DFT results

[r2SCAN with HSE06 band edges] spinel magnesium orthogermanate, O monovacancy (VO) (remark: further charges may be stable): no. of unpaired electrons for defect charge +2 = 0.00, no. of unpaired electrons for defect charge +1 = 1, no. of unpaired electrons for defect charge 0 = 0.00
[PBEsol+DMFT] CoAgCu6 (P4/mmm), neutral Co monovacancy (VCo), supercell of 32 atoms: largest persistent d-electron local moment in the paramagnet = 1.446 μ_B, max. d-shell μ_inst = 1.754 μ_B
[r2SCAN with spin–orbit coupling] cesium orthoarsenate (Pnma): energy separation of the spin-split valence bands = 0.00 meV, linear-in-k valence-band spin-splitting parameter = 0.00 eV Å, spin splitting of the conduction band = 0.00 meV, spin-splitting parameter α of the conduction band = 0.00 eV Å
[r2SCAN] Zr2TaZn (P4/mmm): lightness (L*) = 75, a* value = 0.00, yellowness (b*) = -4, C*ab = 4
[r2SCAN] NaPuWO4(SeO4) (I-4): calculated direct gap Eg^dir = 0.57 eV
[r2SCAN+rVV10] ZnGa2O4(100) on top of ZnSnAs2(100): shortest nearest-neighbor distance across the interface = 1.90 Å
[HSE06] K3La2TbSe6 (C2/m) (remark: 4f levels left out): calculated direct gap Eg^dir = 3.21 eV
[PBEsol] Li6H2ClF3 (Cm): E_form = -1.85 eV per atom
[r2SCAN] SrY2S3 (P-3m1) (remark: metallic, and in good metals electrons carry most of the heat): Pugh's ratio B/G = 1.76, longitudinal sound velocity = 5.67 km s⁻¹, shear wave velocity = 3.23 km s⁻¹, vm = 3.59 km s⁻¹, θD = 376 K, κ_min = 0.84 W/mK
[HSE06] wolframite indium tantalate (P2/c), O self-interstitial (O(i)): transition level ε(+2/+1) measured from the VBM = 0.89 eV, transition level ε(+2/+1) measured down from the CBM = 4.41 eV, transition level ε(+1/0) measured from the VBM = 1.06 eV, transition level ε(+1/0) measured down from the CBM = 4.24 eV, transition level ε(0/−2) measured from the VBM = 3.03 eV, transition level ε(0/−2) measured down from the CBM = 2.27 eV
[r2SCAN] Nb3As (P42/n): compression modulus = 192 GPa
[r2SCAN+rVV10] C7H8ClNO (P2_1/c): DOS effective mass md* of the conduction band = 7.8 m0, Nc at 300 K = 5.5e+20 cm⁻³, E_CB2 − E_CB1 = 0.00 eV, hole eff. mass = 8.9 m0, hole DOS mass mdh = 16 m0, NV (300 K) = 1.6e+21 cm⁻³
[r2SCAN+rVV10] PtH14C10O4 (P-1): electron effective mass m* = 3.60 m0
[r2SCAN] ScCo3Al2 (P-3m1): slope of ln(magnetic moment) vs. ln(volume) = 9.45, B = 124 GPa
[r2SCAN] K2AlHF4 (P4/mmm): energy separation between the two highest valence bands = 1.47 eV
[r2SCAN+rVV10] RbLa2AgS4 (Cmcm): electron effective mass along the a axis = 0.48 m0, conduction-band effective mass along b = 1.1 m0, electron effective mass along c = 4.5 m0